Simulation summary

MACE-MPA-0 (machine-learned potential) gives Sc2SnO2 in I4/mmm a unit-cell volume of 174.1 Å³ and a number of atoms in the cell of 10.

r2SCAN gives Cd3HgZnSe5 in Cm a cell volume of 1105 Å³, a number of atoms in the cell of 40 and a volume per atom of 27.62 Å³.

LAK gives ZnSi3P2 in C2 a unit-cell volume of 1902 Å³, a number of atoms in the cell of 96 and a volume per atom of 19.81 Å³.

r2SCAN predicts that YbScS2 in R-3m has a cell volume (hexagonal axes, Z = 3) of 231.1 Å³.